When Hf4Mg4Sb3As (Amm2) is calculated with HSE, the cell volume is 536.0 Å³ and the number of atoms in the cell is 24.
When InCuPtMg (F-43m) is calculated with SevenNet-0 (machine-learned potential), the cell volume (Z = 4) is 266.0 Å³.
We ran GGA-PBEsol on Pb3BiPu4 (Pm-3m) (remark: not the ground state) and found that its cell volume (8 atoms) is 250.0 Å³.
When AuRbO2 (Cmcm) is calculated with PET-OMat-S (machine-learned potential), the cell volume (16 atoms) is 366.6 Å³.
When WBaF7 (P21/m) is calculated with r2SCAN+U, the cell volume (Z = 2) is 259.7 Å³.
When Sr2ZrTiO6 (P4mm) is calculated with SevenNet-l3i5 (machine-learned potential), the cell volume is 137.0 Å³ and the number of atoms in the cell is 10.
We ran SCAN on TiBaN2 (P4/nmm) and found that its cell volume is 128.0 Å³ and its number of atoms in the cell is 8.
When Co2LaSiAs (I4mm) is calculated with GGA-PBEsol, the cell volume is 160.1 Å³ and the number of formula units Z is 2.
We ran r²SCAN on Be3Li6SiGe2 (Imm2) and found that its cell volume is 292.6 Å³, its number of formula units Z is 2 and its volume per atom is 12.19 Å³.
We ran r²SCAN on PdNi2O3 (P-3m1) and found that its cell volume is 58.74 Å³ and its number of formula units Z is 1.
When Cs2NaLuF6 (Fm-3m) is calculated with SevenNet-0+D3(BJ) (machine-learned potential), the cell volume (40 atoms) is 731.2 Å³ and the volume per atom is 18.28 Å³.
We ran r²SCAN on EuRb2CsF6 (C2/m) and found that its cell volume (20 atoms) is 461.6 Å³.